Simulation summary

We ran HSE on LiNi2FeO4 [P2/c] and found that its net moment is 5.00 μB/formula unit.
When Sc3In2N2 [P-3m1] is calculated with r²SCAN, the net moment is 0.00 μB/formula unit.
We ran GGA-PBE on SrFeCu9P4 [C2/m] (remark: another spin order may be lower) and found that its net moment is 1.3 μB/formula unit.
We ran vdW-DF-cx on MnCo4Pt [P2/m] (remark: another spin order may be lower) and found that its net moment is 10.31 μB/formula unit.
We ran revPBE on Ir2RhCo9 [P-62m] (remark: another spin order may be lower) and found that its net moment is 16.66 μB/formula unit.
When Ra21Hg14Sb4 [Fmmm] is calculated with r²SCAN+rVV10, the net moment is 0.00 μB/formula unit.
We ran r²SCAN+rVV10 on Ca2CdAs2 [Cm] and found that its net moment is 0.00 μB/formula unit.
We ran GGA-PBE on RuCoNi3Al5 [Amm2] (remark: another spin order may be lower) and found that its net moment is 0.88 μB/formula unit.
We ran r²SCAN+rVV10 on Ti3TeS5 [P3m1] and found that its net moment is 0.00 μB/formula unit.
When AgInZrTe4 [Cm] is calculated with r²SCAN+rVV10, the net moment is 0.00 μB/formula unit.
We ran r²SCAN on Ga4Sb2O9 [Pbam] and found that its net moment is 0.00 μB/formula unit.
We ran HSE on AlB3O6 [C2] and found that its net moment is 0.00 μB/formula unit.
We ran r²SCAN on Mn3Zn10 [Fmm2] and found that its net moment is 0.00 μB/formula unit.
When Ba2Y2Cu13 [R-3m] is calculated with r²SCAN, the net moment is 0.00 μB/formula unit.
We ran HSE06+D3 on B2AsP [I-42d] and found that its net moment is 0.00 μB/formula unit.
We ran r²SCANh on Ca16Sn15PO48 [P-1] and found that its net moment is 0.00 μB/formula unit.
We ran r²SCAN+U on Ni2V8O15 [C2/c] and found that its net moment is 10.0 μB/formula unit.
We ran rev-vdW-DF2 on Mn5Al6 [Immm] and found that its net moment is 11.9 μB/formula unit.
We ran r²SCAN on Ti3Ni20P6 [R3m] and found that its net moment is 0.00 μB/formula unit.
When TiIrCoAl [F-43m] is calculated with r²SCAN (remark: other calculations of this phase find no net moment), the net moment is 1.0 μB/formula unit.
When CsSn2VF8 [P-1] is calculated with r²SCAN+U, the net moment is 2.00 μB/formula unit.
We ran GGA-PBE on MnZnSb2O7 [C2] (remark: another spin order may be lower) and found that its net moment is 4.98 μB/formula unit.
When C4H20Cl4CoN2O4 [P-1] is calculated with r²SCAN+U+rVV10, the net moment is 3.00 μB/formula unit.
We ran r²SCAN on CoZn3V8O16 [P1] (remark: another spin order may be lower) and found that its net moment is 12.99 μB/formula unit.
When V3Re4N5 [P-6m2] is calculated with r²SCAN, the net moment is 0.00 μB/formula unit.
When UIn3 [Pm-3m] is calculated with HISS (remark: not the ground state), the net moment is 2.97 μB/formula unit.
When Ti3CrC4 [Pm-3m] is calculated with r²SCAN, the net moment is 0.00 μB/formula unit.
When MgMn2Au4Al [P4/mmm] is calculated with r²SCAN, the net moment is 0.00 μB/formula unit.
We ran r²SCAN on KGeP [P-43m] and found that its net moment is 0.00 μB/formula unit.
We ran GGA-PBEsol on TiCo2 [Pnma] (remark: another spin order may be lower) and found that its net moment is 0.59 μB/formula unit.
When Ba3Fe2MoO9 [P63/mmc] is calculated with PBE+U, the net moment is 0.00 μB/formula unit.
When Mg5NiO6 [C2/m] is calculated with HISS (remark: other calculations of this phase find no net moment), the net moment is 2.00 μB/formula unit.